Calculated properties

cubic Al1 Mn1 (space group Pm-3m)
functional: PBEsol+SOC
remark: another spin order may be lower
net moment: 2.11 μB/formula unit

monoclinic Ga2 Mn1 Na2 O6 (space group C2/m)
functional: r2SCAN+U
net moment: 0.00 μB/formula unit

B2 CoTi (space group Pm-3m)
functional: DFT (r2SCAN)
net moment: 0.89 μB/formula unit

tetragonal Co1 Ni1 O2 Te2 (space group P4mm)
functional: PBEsol+U+SOC
remark: another spin order may be lower
net moment: 3.65 μB/formula unit

rhombohedral Al1 Ge1 Te1 (space group R-3m)
functional: r2SCAN+rVV10
net moment: 0.00 μB/formula unit

KLaYMnO5 (space group Imm2)
functional: HISS
remark: another spin order may be lower
net moment: 4.00 μB/formula unit

tetragonal Co2 Fe1 Sn1 (space group P4/mmm)
functional: DFT (r2SCAN)
remark: another spin order may be lower
net moment: 5.90 μB/formula unit

Cs2CoO3 (space group Cmcm)
functional: r2SCAN+U
net moment: 0.00 μB/formula unit

monoclinic N3 Sr1 Tc1 (space group C2/c)
functional: DFT (r2SCAN)
net moment: 0.00 μB/formula unit

hexagonal Co2 Fe3 La1 (space group P6/mmm)
functional: DFT (PBE)
net moment: 9.99 μB/formula unit

tetragonal Al2 Hf1 Ir2 Os2 Zr1 (space group P-4m2)
functional: DFT (r2SCAN)
net moment: 0.00 μB/formula unit

GaCl (space group Fm-3m)
functional: r2SCAN+D3
net moment: 0.00 μB/formula unit

Zn3InGaN4 (space group P63cm)
functional: DFT (r2SCAN)
net moment: 0.00 μB/formula unit

Fe5Ir (space group C2/m)
functional: rVV10
remark: another spin order may be lower
net moment: 12.26 μB/formula unit

K2EuNb2O7 (space group I4/mmm)
functional: PBE+U
net moment: 0.00 μB/formula unit

cubic As6 Mg4 Pt1 Rh6 (space group Im-3m)
functional: DFT (r2SCAN)
net moment: 0.00 μB/formula unit

tetragonal Mn2 Pd1 Zn1 (space group P4/mmm)
functional: DFT (PBE)
remark: not the ground state
net moment: 7.80 μB/formula unit

trigonal In1 N2 Ta2 (space group P-3m1)
functional: DFT (r2SCAN)
remark: the magnetic order is undecided
net moment: 0.31 μB/formula unit

rhombohedral Cu1 Li1 Mo2 N4 (space group R3m)
functional: r2SCAN+rVV10
remark: the magnetic order is undecided
net moment: 0.00 μB/formula unit

trigonal Pt2 S6 Ti1 (space group P-3m1)
functional: r2SCAN+rVV10
net moment: 0.00 μB/formula unit

tetragonal Co2 Cu1 Fe2 Ga2 Ni1 (space group P-4m2)
functional: DFT (r2SCAN)
remark: another spin order may be lower
net moment: 8.80 μB/formula unit

tetragonal Bi3 O2 Sr6 (space group I4/mmm)
functional: r2SCAN+rVV10
net moment: 0.00 μB/formula unit

hexagonal Cl3 Co1 Cs1 (space group P6_3/mmc)
functional: hybrid DFT (HSE06)
remark: other calculations of this phase find no net moment
net moment: 3.0 μB/formula unit

tetragonal Co9 Ga2 Zn1 (space group P4/mmm)
functional: TM
remark: another spin order may be lower
net moment: 12.97 μB/formula unit

tetragonal As2 Ra1 Zn2 (space group I4/mmm)
functional: r2SCAN+rVV10
net moment: 0.00 μB/formula unit

V3Mn2SbAs3 (space group P2/m)
functional: DFT (PBE)
net moment: 0.01 μB/formula unit

monoclinic Ni2 O16 P5 (space group P2/c)
functional: r2SCAN+U
net moment: 1.00 μB/formula unit

orthorhombic Ca2 Co1 O3 (space group Immm)
functional: DFT (PBEsol)
net moment: 1.07 μB/formula unit

cubic Au1 Hg1 Mn2 (space group Fm-3m)
functional: DFT (r2SCAN)
net moment: 0.00 μB/formula unit

monoclinic Ge1 P1 Sb1 Zn1 (space group Cc)
functional: r2SCAN+rVV10
net moment: 0.00 μB/formula unit

TiVC2 (space group P63/mmc)
functional: DFT (r2SCAN)
net moment: 0.62 μB/formula unit

triclinic Cr1 O6 Sc1 V2 (space group P1)
functional: r2SCAN+U
net moment: 0.00 μB/formula unit